compound	space group	system	functional	remark	result	measured
orthorhombic BaSr2O3	Immm	hole carriers	HSE06 + spin-orbit coupling	-	Seebeck coefficient (1e+18 cm⁻³ doping, 600 K) 762 uV/K; Seebeck coefficient (1e+19 cm⁻³ doping, 600 K) 564 uV/K; Seebeck coefficient (1e+20 cm⁻³ doping, 600 K) 365 uV/K; Seebeck coefficient (1e+21 cm⁻³ doping, 600 K) 160 uV/K	-
rhombohedral Rb2CaSe2O8	R-3m	(0001)-plane biaxial strain: -0.75%	HSE06	-	effective mass of electrons 0.48 m_e	-
Ag2HgGeSe2Te2	C2	Ni substituting for Ag, 1 in 8	N12	-	calculated E_LUMO − E_HOMO 0.000 eV	-
orthorhombic Nd11Ru4In9	Cmmm	-	r2SCAN	4f moments left out	net spin moment 0.0 Bohr magnetons per atom	-
hexagonal PrBr3(10-11)/trigonal CaMg2N2(0001) junction, lattice match 2	-	-	r2SCAN+rVV10	-	W_sep 0.244 J/m²; d_min (film–substrate) 2.86 Å; interface dipole 0.289 eV	-
CsH2AsO3S	Cm	-	r2SCAN	-	splitting of the top two valence bands 0.00 eV	-
monoclinic Ba(O2)3	C2/c	-	r2SCAN	-	hull distance 76 meV per atom; cohesive energy (E_coh) 3.56 eV per atom; ρ_calc 3.40 g/cc	-
Ru(0001) bonded to HfO2(111) (baddeleyite type)	-	-	r2SCAN+rVV10	-	interfacial distance 1.75 Å	-
Ni2Pd9Bi	P4/mmm	-	r2SCAN	-	μ_0M_s 0.25 T; spin polarisation P(EF) -37 %	-
orthorhombic Ag2GeS2Te	Cmc21	-	HISS	-	average volume per atom 25 Å³ per atom	-
tetragonal Hf2ZrGa4	I4/mmm	-	r2SCAN	-	calculated band gap Eg 0.0 eV	-
tetragonal selenium dioxide (SeO2)	P42/mbc	-	vdW-DF2	-	heat of formation -0.7 eV per atom	formation enthalpy -225.4 kJ/mol (tetragonal, 298.15 K)